Calculated properties

- ZrSeS on HfS3: HSE06 with r2SCAN's spin-orbit shift calculated band gap of HfS₃ 1.937 eV, calculated band gap of ZrSeS 1.376 eV
- BiOCl on MgPSe3: HSE06 with r2SCAN's spin-orbit shift calculated band gap of MgPSe₃ 3.04 eV, calculated band gap of BiOCl 3.51 eV
- vertical MoTeS/ZrSe₂ heterostructure of monolayers: HSE06 with r2SCAN's spin-orbit shift calculated band gap of ZrSe₂ 1.075 eV, calculated band gap of MoTeS 1.490 eV
- vertical BN/SnS₂ heterostructure of monolayers: HSE06 with r2SCAN's spin-orbit shift calculated band gap of SnS₂ 2.46 eV, calculated band gap of BN 5.65 eV
- vertical MgBr₂/CdI₂ heterostructure of monolayers: HSE06 with r2SCAN's spin-orbit shift calculated band gap of CdI₂ 3.12 eV, calculated band gap of MgBr₂ 5.90 eV
- vertical MoₓW₁₋ₓTe₂ (x = 0.25)/SnS₂ heterostructure of monolayers: HSE06 with r2SCAN's spin-orbit shift (remark: unreliable, as it has next to no gap) calculated band gap of SnS₂ 2.46 eV, calculated band gap of Mo₀.₂₅W₀.₇₅Te₂ 1.22 eV